Ruddlesden-Popper SnBa2O4 (I4/mmm), bands: hse06, direction: fastest, kelvin: 228, field: 300, length: 50 by ensemble Monte Carlo (on r2SCAN's valleys corrected by HSE06) => electron mobility along the field by Monte Carlo at 228 K 150 cm²/(V s)